1L-GaTe in contact with Zn (0001) by r2SCAN+rVV10 → energy per unit area to separate the interface into unrelaxed slabs 0.332 J m⁻², out-of-plane spacing between the 2D layer and the electrode 3.441 Å, WF of the contact 4.398 eV, vacuum-level shift ΔE_vac upon sheet adsorption -0.203 eV
1L-ZrSe2 in contact with Ru (10-10) by r2SCAN+rVV10 (remark: the sheet didn't stay whole) → energy per unit area to separate the interface into unrelaxed slabs 1.816 J m⁻², out-of-plane spacing between the 2D layer and the electrode 1.887 Å, WF of the contact 4.878 eV, vacuum-level shift ΔE_vac upon sheet adsorption 0.169 eV